Simulation summary

According to r2SCAN+rVV10, CuMnP2S6 in C2 has a mean on-site interatomic force constant (IFC) for Cu of 46 N/m, a mean on-site interatomic force constant (IFC) for Mn of 88 N/m, a mean on-site interatomic force constant (IFC) for P of 367 N/m and a mean on-site interatomic force constant (IFC) for S of 149 N/m.

At the LDA level, Xe (xenon) in Im-3m shows a computed minimum direct energy gap of 5.829 eV. Experimentally, Xe (fcc, Fm-3m) has a band gap of 9.3 eV.

At the r²SCAN level, Sc4SiTe2Se in P2/m shows a Sc 3d orbital occupancy per atom of 1.9, a normalized first moment of the occupied Sc 3d projected density of states about EF of -2.74 eV, a Si 3p orbital occupancy per atom of 3.4, a normalized first moment of the occupied Si 3p projected density of states about EF of -2.26 eV, a Te 5s orbital occupancy per atom of 1.7 and a normalized first moment of the occupied Te 5s projected density of states about EF of -12.37 eV.

According to RPBE against the same mixture relaxed again, TiV3O in P4/nmm (compare: mixture) has a RPBE energy relative to the mixture of competing phases of 4 meV/atom.